crystal, space group, functional, remark, magnetic moment [μB/formula unit]
hexagonal FeSi3P5, P63/mmc, r2SCAN+rVV10, -, 0.00
Heusler NbCo2Al, Fm-3m, vdW-DF-cx, -, 2.01
orthorhombic WNCl2, Cmcm, r2SCAN+U+rVV10, -, 0.00
monoclinic Na2AgNiO4, P2/m, r2SCAN+U, -, 1.00
CaMgP2, R-3m, r2SCAN, the magnetic order is undecided, 0.00
orthorhombic V5CrMn6, Immm, r2SCAN, -, 1.39
YAgSe2, I41md, HSEsol, -, 0.00
tetragonal ZrTi4Co, P4/mmm, r2SCAN, -, 0.38
tetragonal BaLa2Se4, I-42d, r2SCAN+rVV10, -, 0.00
tetragonal Hf4Zr2Mo2ON, I4/mmm, r2SCAN, -, 0.00
tetragonal NaBePO4, I-4, r2SCAN, -, 0.00
C14H10CuN2O11Sr, P-1, r2SCAN+rVV10, -, 0.00
monoclinic Tl6Te3S, P21/c, r2SCAN, -, 0.00
hexagonal LaYRu6Sn4, P6/mmm, r2SCAN, another spin order may be lower, 3.14
orthorhombic ZrCoGe, Pnma, r2SCAN, -, 0.00
orthorhombic Rb2RuONI5, Pnma, r2SCAN+rVV10, -, 0.00
FeGa2Se4, P-42m, PBEsol, not the ground state, 4.00
tetragonal CrPt5, P4/mmm, optB86b-vdW, -, 0.48
tetragonal Sc2MnNi, P4/mmm, r2SCAN, another spin order may be lower, 3.43
SmTeF, P4/nmm, r2SCAN+rVV10, 4f moments left out, 0.00
cubic Co3Ge, Fm-3m, PBEsol+SOC, -, 3.81
rhombohedral Ca4Ta3NbN8, R-3m, r2SCAN, -, 0.00
monoclinic TiP4, C2/c, r2SCAN, -, 0.00
hexagonal Zr5CuSb3, P63/mcm, r2SCAN, -, 0.00